NbO₁₂Sr₄Ti₃ (space group Im3̄m, no. 229) by r²SCAN+U (remark: metallic, and in good metals electrons carry most of the heat) → K/G 1.64, longitudinal sound velocity 8.02 km/s, S-wave velocity VS 4.65 km/s, Debye sound velocity vD 5.17 km/s, Debye characteristic temperature 667 K, glass limit of κ_lat 1.8 W/m-K